First-principles data

| crystal | space group | method | energy above hull [meV/atom] | cohesive energy [eV/atom] | density [g/cm³] | formation energy with spin-orbit coupling [eV/atom] |
|---|---|---|---|---|---|---|
| C6H14Cl6N2Pt | R-3m | r2SCAN+rVV10 | 128 | 3.92 | 2.74 | -0.383 |